DFT results

With PBEsol+SOC, we obtain for CaAgZnSi₂ (I4̄m2) (+1.5% (001) biaxial strain) a density of states within about 0.2 eV of the Fermi level of 0.219 states/eV per atom. Calculations on antimonselite (Sb₂Se₃) with r²SCAN+rVV10 yield a distance to the next valence band of 0.04 eV.